DFT results

When hexagonal BeScSi (space group P6_3/mmc, no. 194) is calculated with r²SCAN, the formation energy is -0.63 eV/atom. When cubic Ga6Pt7Sc4 (space group Im-3m, no. 229) is calculated with GGA-PBEsol, the net magnetic moment is 0.00 μB/atom. When orthorhombic Au4Zr (space group Pnma, no. 62) is calculated with r²SCAN, the calculated band gap is 0.00 eV. We ran GGA-PBEsol on LiCaMg (space group Imma) and found that its density is 1.46 g/cm³ and its states at Fermi level is 0.74 per eV per atom.